Computed values

When Al2 Br1 Cl1 Se2 in Cm is calculated with r2SCAN+rVV10, the EFG Vzz (Br) is 31.0 ×10²¹ V/m², the EFG asymmetry (Br) is 0.14, the Br quadrupolar coupling magnitude is 232 MHz, the highest Br NQR frequency is 116 MHz, the EFG Vzz (Cl) is 13.2 ×10²¹ V/m² and the EFG asymmetry (Cl) is 0.08. We ran r2SCAN+U on O4 V1 Zr1 in C2/m and found that its energy separation to the next valence band of the same spin is 0.00 eV. When Ti5Be2B8 in Cmmm is calculated with phonons alone in r2SCAN, at 300 K, the electronic mean free path ℓ at T = 300 K from r²SCAN, with any spin–orbit coupling correction included is 14.1 nm and the phonon contribution to the electrical resistivity at 300 K is 11.53 μΩ·cm. When Al1 In2 Se4 in I-42m is calculated with r2SCAN+rVV10, the EFG Vzz (In) is 3.86 ×10²¹ V/m², the EFG asymmetry (In) is 0.00, the In quadrupolar coupling magnitude is 72.0 MHz, the highest In NQR frequency is 12.0 MHz, the EFG Vzz (Al) is 2.12 ×10²¹ V/m² and the EFG asymmetry (Al) is 0.00. When H1 I1 Mg1 S1 in P6_3mc is calculated with r2SCAN+rVV10, the net magnetization is 0.00 μ_B/atom. We ran r2SCAN meta-GGA on melt-quenched amorphous B20.6Si16.2O63.2 (remark: a learned potential made the glass) and found that its static relative permittivity εr is 3.64. We ran r2SCAN meta-GGA on Co1 La1 Sn1 in C2/m (remark: metallic, and in good metals electrons carry most of the heat) and found that its bulk-to-shear modulus ratio is 1.90, its speed of longitudinal sound waves is 3.48 km/s, its shear sound velocity is 1.93 km/s, its mean sound speed is 2.15 km/s, its θ_Debye is 224 K and its κ_min is 0.50 W/(m·K). We ran r2SCAN meta-GGA on HfPt9In2 in P4/mmm and found that its imaginary dielectric function ε2 (interband only) at 0.5 eV is 28, its imaginary dielectric function ε2 (interband only) at 0.75 eV is 41, its imaginary dielectric function ε2 (interband only) at 1 eV is 31, its imaginary dielectric function ε2 (interband only) at 1.25 eV is 23, its imaginary dielectric function ε2 (interband only) at 1.5 eV is 26 and its imaginary dielectric function ε2 (interband only) at 2 eV is 42. When BiIn2TaO8 in Cmmm is calculated with r2SCAN meta-GGA, the formation energy relative to the convex hull is 69 meV/atom, the E_coh is 5.06 eV per atom, the density is 8.06 g cm⁻³ and the energy of formation including the spin-orbit interaction is -1.876 eV per atom. When Ba3Hf2VO9 in C2/m (at 300 K) is calculated with r2SCAN+U, the κ_lat (a axis) is 5.6 W/(m·K), the lattice thermal conductivity κl in the b direction is 5.1 W/(m·K) and the κL along c is 5.4 W/(m·K). We ran r2SCAN meta-GGA on CoNi4Rh6Be4Al in P4/mmm and found that its density is 9.03 g cm⁻³, its formation energy with respect to competing phases is 42 meV/atom, its E_coh is 5.10 eV per atom and its DOS at EF is 0.56 per eV per atom. When Be2 F8 K1 Sc1 in C2/m is calculated with r2SCAN meta-GGA, the formation energy relative to the convex hull is 27 meV/atom, the E_coh is 5.31 eV per atom and the density is 2.45 g cm⁻³.